* Zr6CoSi2 (P-62m): r2SCAN NN Zr–Co separation 2.57 Å, NN Zr–Si separation 2.87 Å
* ordered Ti0.5Zr0.5Si (C2/m): MS-B86bl E_f -0.47 eV/atom
* MgTa2Co3Sb3 (Cc): r2SCAN splitting of the top two valence bands 0.03 eV
* AgCd2AlO4 (I-42m), T = 300 K: r2SCAN third-order anharmonic force in classically sampled thermal configurations as a percent of the harmonic force 21, percentage share of four-phonon interactions in the scattering of heat-conducting phonons 37, percentage of lattice thermal conductivity from wave-like tunnelling 21
* YAgTeSe (Cmm2): r2SCAN+D3(BJ)-ATM (remark: doubtful) static relative permittivity 18.0
* Cu3In2Sb4 (C2/m): r2SCAN+rVV10 total magnetic moment per atom 0.00 μB per atom
* K2PtI3Br (Amm2): r2SCAN lowest q = 0 optical phonon frequency ν_opt (minus sign if imaginary) 32.13 1/cm
* Tl3CeSe3 (P21/m): r2SCAN+rVV10 convex hull distance ΔE_hull 13 meV atom⁻¹, atomization energy per atom 3.86 eV/atom, mass density 7.08 g/cc, E_form (SOC) -1.013 eV/atom
* tetragonal YOF, F-site S, at the allowed chemical potentials that minimize its formation energy: r2SCAN with HSE06 band edges defect formation energy of the 0 charge state for E_F at the valence band edge 2.87 eV, defect formation energy of the -1 charge state for E_F at the valence band edge 4.60 eV
* ZrRh3B (Pm-3m): r2SCAN + spin-orbit coupling (remark: The undoped crystal's own electrons and holes change the coefficient by 10 μV/K or more up to 10²⁰ per cm³ at 300 K, up to 10²⁰ at 600 K and up to 10²¹ at 900 K, and the second set's often at heavier doping and lower temperature too. Those values, of which some even have their sign reversed, hang on the overlap, and on giving electrons and holes the same relaxation time. r2SCAN can close a real gap. HSE06 gives these bands no gap) thermopower S (undoped, T = 300 K) -11 μV K⁻¹, thermopower S (undoped, T = 600 K) -5 μV K⁻¹, thermopower S (undoped, T = 900 K) 6 μV K⁻¹
* sulvanite-type Cu3VTe4 (P-43m), N on Te's site: HSE06 trap level E_t − E_v (0/−) 0.06 eV, trap depth E_c − E_t (0/−) 1.03 eV
* Pd3Si2 (P-3m1): PET-OMAD-S (machine-learned potential) second-order elastic constant C44 17.54 GPa, Poisson's ratio (Voigt–Reuss–Hill average) 0.422, longitudinal sound velocity v_l (polycrystalline) 4.741 km s⁻¹, polycrystalline transverse sound velocity 1.742 km s⁻¹, θ_D^el 240.1 K
* La6As3PS2 (C2/m): r2SCAN+rVV10 unscreened Drude plasma energy 3.68 eV, lowest principal unscreened plasma frequency 3.62 eV, lowest plasmon energy ħω_pl 1.22 eV, width of the transparency window above the plasmon 0.40 eV, solar absorptance at zero transmittance 64 %, visible light transmittance of a 10 nm film 54 %
* Mn7GeN2 (P4/mmm): r2SCAN (remark: metallic, and in good metals electrons carry most of the heat) Pugh's ductility index (B/G) 1.66, longitudinal sound velocity 5.54 km s⁻¹, transverse sound velocity 3.20 km s⁻¹, average sound velocity 3.55 km s⁻¹, θ_Debye 454 K, minimum lattice thermal conductivity κ_min 1.2 W/(m K)
* Ga2SiSe (I-42d), Si-site N: r2SCAN with HSE06 band edges no-phonon line energy for hole trapping by the defect in charge state -1 1.04 eV, lattice relaxation energy for hole capture by the -1 charge state 0.62 eV, average phonon energy ⟨ħω⟩ for hole trapping at a defect of charge -1 21 meV, lower limit of the Huang-Rhys parameter for hole capture at q = -1 29.7, classical hole capture barrier (q = -1) 0.07 eV
* HfNiRhGa (F-43m): r2SCAN density of electronic states at ε_F 0.38 per eV per atom